[SevenNet-l3i5 (machine-learned potential)] HfV2Nb2N5 (space group No. 107): unit-cell volume (20 atoms) = 210.4 Å³
[r²SCAN] La2Pd12Si7 (space group No. 147): unit-cell volume (Z = 1) = 339.4 Å³
[MACE-MPA-0 (machine-learned potential)] LaPd (space group No. 11): unit-cell volume (Z = 2) = 104.0 Å³, volume per atom = 26.00 Å³
[r²SCAN] MnV2Co4Ga (space group I4mm): unit-cell volume = 188.8 Å³, number of formula units Z = 2
[HSEsol] In3Pt2 (space group C2/m): unit-cell volume = 195.1 Å³, number of formula units Z = 2
[r2SCAN+U+rVV10] VF3·3H2O (space group R3m): unit-cell volume (hexagonal axes) = 349.8 Å³, number of atoms in the cell = 39
[HSE] In11TiW12O48 (space group Cmmm): unit-cell volume (144 atoms) = 1714 Å³
[GGA-PBEsol] Ir2CuZn (space group No. 99): unit-cell volume = 53.09 Å³, number of formula units Z = 1
[r2SCAN+rVV10] C8H12CdCl2N6O6 (space group No. 2): unit-cell volume (Z = 2) = 730.1 Å³
[SevenNet-0 (machine-learned potential)] HfSi3O8 (space group No. 42): unit-cell volume (Z = 4) = 996.1 Å³, volume per atom = 20.75 Å³
[HSE] YTa2Ru3 (space group No. 123): unit-cell volume = 102.9 Å³, number of atoms in the cell = 6, volume per atom = 17.15 Å³
[GGA-PBEsol] β-diplatinum silicide: unit-cell volume (Z = 3) = 129.3 Å³
[r²SCAN] Ba2Zn2SiPb (space group P-6m2): unit-cell volume (Z = 1) = 180.2 Å³
[GGA-PBE] Ni3Ta2S8 (space group No. 12): unit-cell volume = 553.8 Å³, number of formula units Z = 2
[r²SCAN] AgCuCoSn (space group No. 47): unit-cell volume (Z = 1) = 59.02 Å³
[rVV10] Zr2STe3 (space group No. 8) (remark: doubtful: it relaxed to a cell whose proportions differ from the given one's by over 8%): unit-cell volume = 357.6 Å³, number of atoms in the cell = 12
[r²SCAN] Ca5V3O13 (space group P63/m): unit-cell volume = 580.4 Å³, number of atoms in the cell = 42, volume per atom = 13.82 Å³
[GGA-PBEsol] TiVC (space group No. 122): unit-cell volume (24 atoms) = 282.5 Å³, volume per atom = 11.77 Å³
[r²SCAN] MgScIr2Ga2 (space group P-3m1): unit-cell volume (6 atoms) = 94.53 Å³
[r²SCAN] BaRhSn (space group No. 62): unit-cell volume (12 atoms) = 309.1 Å³, volume per atom = 25.76 Å³
[PET-OMAD-S (machine-learned potential)] Ag2HgSnSTe3 (space group No. 9): unit-cell volume = 974.3 Å³, number of formula units Z = 4, volume per atom = 30.45 Å³
[Hartree-Fock] AgHg2GaTe4 (space group I-42m): unit-cell volume = 578.8 Å³, number of formula units Z = 2
[r²SCAN] Ni10Au2InCo3 (space group Pmmm): unit-cell volume (16 atoms) = 194.7 Å³, volume per atom = 12.17 Å³
[r²SCAN] RhZn2 (space group No. 70): unit-cell volume (Z = 8) = 325.4 Å³
[r²SCAN] Zr2MoRu (space group No. 225): unit-cell volume (16 atoms) = 285.2 Å³
[MS1] TiMo2Pt (space group No. 216): unit-cell volume (Z = 4) = 246.6 Å³
[r²SCAN] In4Al4NAs7 (space group R3m): unit-cell volume (hexagonal axes) = 1144 Å³, number of atoms in the cell = 48, volume per atom = 23.84 Å³
[rev-vdW-DF2] beryllium (Be) (space group No. 194): unit-cell volume (2 atoms) = 15.74 Å³, volume per atom = 7.870 Å³
[PET-OMAD-S (machine-learned potential)] ScV4Ru5 (space group No. 123): unit-cell volume (10 atoms) = 136.5 Å³, volume per atom = 13.65 Å³
[r²SCAN] Nb2Ge (space group No. 62): unit-cell volume = 205.6 Å³, number of formula units Z = 4, volume per atom = 17.13 Å³
[r2SCAN+rVV10] LiYTe2 (space group No. 141): unit-cell volume = 457.6 Å³, number of formula units Z = 4
[MACE-MPA-0 (machine-learned potential)] HfPt3B (space group Pm-3m): unit-cell volume = 77.92 Å³, number of atoms in the cell = 5